First-principles data

Compound  Symmetry  Case  Functional  Remark  Result  expt.
Sc2Mo3O12  Pbcn  interstitial O, in the growth that favours it most  r²SCAN with HSE06 band edges  -  formation energy for E_F in the middle of the band gap 2.40 eV  -
PdAuZnIn  F-43m  -  DFT-r2SCAN  -  Im ε_inter at ħω = 3 eV 11; Im ε_inter at ħω = 5 eV 5.3  -
cubic gallium nitride  -  -  DFT-r2SCAN  -  ω_TO(Γ) 546 cm^-1  zone-centre TO phonon = 555 cm⁻¹ (zincblende, 298 K, Raman)
Pd6CuZn5  Cmmm  -  DFT-r2SCAN  -  volume-normalized absorption cross section of a small nanosphere in water (400–700 nm) 23 μm²/μm³; volume-normalized absorption cross section of a small nanosphere in water (700–1350 nm) 5.3 μm²/μm³  -
LaIn3  P63/mmc  -  DFT-r2SCAN  -  CIELAB lightness 88; CIELAB a* (+ red, − green) -1; yellowness (b*) 4; chroma C* 5  -
MgFe2Cr3O8  Cm  -  DFT-HSE06  -  calculated energy band gap 2.05 eV  -
LiTa3O8  C2/c  Ce incorporated on the Li sublattice (CeLi), in the growth that favours it most  r²SCAN with HSE06 band edges  further charges may be stable  defect formation energy ΔH_D,q (q = +3, E_F = E_V) -10.15 eV; defect formation energy ΔH_D,q (q = +2, E_F = E_V) -7.16 eV; defect formation energy ΔH_D,q (q = +1, E_F = E_V) -2.54 eV  -
Ca5Hg3  I4/mcm  -  DFT-r2SCAN  -  minimum Hg–Hg interatomic distance 3.06 Å; shortest Ca–Hg distance 3.18 Å  -
β-arsenic telluride(01-111) surface  R-3m  Te termination above As, from the bulk band edges  DFT-HSE06  -  surface EA 4.38 eV  -
YGaAl6N8  P-42m  neutral Al vacancy (site 2 of 3), 32-atom cell, from the pure elements  OFR2  doubtful: it includes the strain energy of another functional's geometry  formation enthalpy 8.11 eV  -
magnesium selenate  Pnma  F incorporated on the O sublattice (FO), site 8d at 0.12 0.05 0.33  DD-RSH-CAM  -  (-/+) defect level above the top of the valence band 4.61 eV; (-/+) defect level below the bottom of the conduction band 3.83 eV  -
ScZr2  Immm  spin-orbit: if heavy  r²SCAN with the coupling to phonons  -  Sommerfeld coefficient γ (r2SCAN, SOC-corrected where applicable) 18.06 mJ/(mol K²)  -
KCuScCl6  C2  -  r²SCAN+rVV10  -  net magnetic moment μ 0.11 μB per atom  -
Ir2AuZn3  Cmmm  -  DFT-r2SCAN  -  elastic tensor component C11 319 GPa; elastic tensor component C12 119 GPa; elastic tensor component C13 171 GPa; elastic tensor component C22 300 GPa; elastic tensor component C23 167 GPa; elastic tensor component C33 251 GPa  -
BaNi2Zn3  Cmcm  -  DFT-r2SCAN  -  R at λ = 450 nm 45 %; R at λ = 550 nm 53 %; R at λ = 633 nm 61 %; R at λ = 650 nm 62 %  -
yttrium oxytelluride  Fddd  -  DFT-r2SCAN  -  convex hull distance ΔE_hull 71 meV atom⁻¹; E_coh 6.42 eV per atom; density 5.93 g/cm^3; heat of formation with spin-orbit effects included -3.181 eV per atom  -
ZrTi2Co  P4/mmm  -  DFT-r2SCAN  -  resistivity–mean free path product along the worst axis 12.9 ×10⁻¹⁶ Ω m²; transport spin polarization P_t -8 %  -
Ga4Se3S  P63mc  -  EV93  -  average electron effective mass 0.21 m_e  -
SrAl2Se2S2  Cccm  -  r²SCAN+rVV10  -  Sr root mean square displacement (1D RMSD) at 298 K 0.114 Å; Al root mean square displacement (1D RMSD) at 298 K 0.099 Å; Se root mean square displacement (1D RMSD) at 298 K 0.103 Å; S root mean square displacement (1D RMSD) at 298 K 0.103 Å  -
CaPd6Au5  Immm  -  DFT-r2SCAN  -  CIELAB lightness 79; CIELAB a* (+ red, − green) 1; yellowness (b*) 2; chroma C* 2  -
FrCo3O6  C2/m  -  r²SCAN+U  -  ΔH_f -1.22 eV per atom  -
Hf2SnSSe5  Cm  -  HISS  -  calculated energy band gap 1.10 eV  -
Mg2Zn7  R-3m  -  DFT-r2SCAN  -  N_3d(E_F) of Zn in states/(eV·Zn atom) 0.006  -
Ba2LaRh9  R-3m  -  DFT-r2SCAN  -  mean Ba Bader volume 21.9 Å3; mean La Bader volume 20.1 Å3; mean Rh Bader volume 18.1 Å3  -